DFT results

formula, space group, functional, remark, formation energy [eV atom⁻¹]
FeMn3Nb4, "Pmmm, No. 47", DFT-r2SCAN, -, 0.04
Ho2Ir2Al, Immm, DFT-r2SCAN, -, -1.05
As4Cd3K2Sn, "Cm, No. 8", r2SCAN+rVV10, -, -0.41
AlCl6InV, "P-31c, No. 163", r2SCAN+U+rVV10, -, -1.51
Ba2BrClF2, "P4mm, No. 99", DFT-PBEsol, -, -3.26
Ag4OSe, "P4mm, No. 99", DFT (LDA), doubtful: it relaxed to a cell whose proportions differ from the given one's by over 8%, 0.03
B2O5Ti, "P21/c, No. 14", DFT-r2SCAN, -, -2.75
antiperovskite Ba3SnO, Pm-3m, r2SCAN+rVV10, -, -1.67